Q: What does HSE06 give for orthorhombic Mg3Ga4O9 (Cmm2, #35)?
A: The magnetic moment per atom is 0.00 μB per atom.

Q: What does r2SCAN give for AgSn4(PO4)6 (P-1) (at 300 K)?
A: The median v_g of heat-carrying phonons is 2.7 km/s.

Task: estimate the r2SCAN shifted to the HSE06 gap result for orthorhombic KVO2(IO3)2·H2O (P212121, #19).
Answer: long-wavelength index of refraction 1.91, high-frequency relative permittivity 3.65, n at 589 nm 1.96, birefringence in the long-wavelength limit 0.087, birefringence at 589 nm 0.092 and Abbe number 26

Q: What does r2SCAN+rVV10 give for tetragonal NbCo3P2 (I4/mmm, #139)?
A: The ΔE_f is -0.56 eV/atom.

Q: What does r2SCAN, for the best-conducting or the mean polarisation give for trigonal Ga7N6 (P3m1, #156) (remark: above a zero of ε1 at 1.20 eV that is too damped to count)?
A: The energy ħω_pl of the lowest plasma resonance (highest-conductivity or mean polarisation) is 18.52 eV.

Task: estimate the r2SCAN with HSE06 band edges result for O on F's site in Hg2(AsO4)F (C2/c) (in equilibrium with the phases into which the crystal would decompose).
Answer: ΔE_f(q = -1) with the Fermi energy at the VBM 2.93 eV

Task: estimate the r2SCAN result for Ba4PdTi2O10 (Cmce).
Answer: a-axis hole effective mass 1.4 m0, hole mass parallel to the c-axis 7.2 m0 and hole effective mass along b 18 m0

Task: estimate the r2SCAN result for Pt2Co2GeSi3 (Pm).
Answer: electronic density of states near the Fermi level (within about 0.2 eV) 0.201 states/eV per atom

Task: estimate the PBEsol result for tetragonal YSc2InP (P4/mmm, #123).
Answer: electronic density of states near the Fermi level (within about 0.2 eV) 0.444 states/eV per atom

Q: What does r2SCAN+rVV10 give for the Au(111)/polar orthorhombic hafnia-type ZrO2(210) interface (remark: this method failed a lab check: a work of adhesion's change between two substrates)?
A: The W_sep is 0.90 J m⁻², the adhesion energy W_ad (capped at twice the metal's surface energy) is 0.90 J m⁻² and the equilibrium wetting angle θ_eq is 105 °.

Q: What does r2SCAN with HSE06 band edges give for Cl on O's site in HgCdO2 (R-3m)?
A: The transition level ε(+1/0) measured from the VBM is 1.85 eV and the transition level ε(+1/0) measured down from the CBM is 0.06 eV.

Task: estimate the r2SCAN result for orthorhombic Hf3Rh4Cu (Pmmm, #47).
Answer: incompressibility 199 GPa

Task: estimate the r2SCAN result for Hf9Mo4P (P63/mmc).
Answer: shear modulus G 61.8 GPa, E 163 GPa, lateral contraction ratio ν 0.32, density ρ 12.1 g/cc, hydrostatic bulk modulus 146 GPa and universal anisotropy index A^U 0.15

Task: estimate the r2SCAN result for In3Sn4 (I4/mmm).
Answer: mean Bader charge on indium atoms 0.05 e and mean Bader charge on tin atoms -0.04 e

Task: estimate the PBEsol result for tetragonal Ca2ScTaO6 (P4/mmm, #123).
Answer: C33 370.1 GPa, C44 70.18 GPa, VRH Poisson's ratio 0.269, polycrystalline longitudinal elastic wave velocity v_l 7.460 km/s, transverse elastic wave velocity in the polycrystal 4.195 km/s and Debye temperature from elastic constants 593.8 K

Q: What does HSE06 with spin–orbit coupling give for negative charge carriers (e⁻) in thortveitite-type Sc2Ge2O7?
A: The (PF/τ)_max (300 K) is 6.6 ×10¹⁰ W/(m K² s), the (PF/τ)_max (600 K) is 20 ×10¹⁰ W/(m K² s) and the (PF/τ)_max (900 K) is 33 ×10¹⁰ W/(m K² s).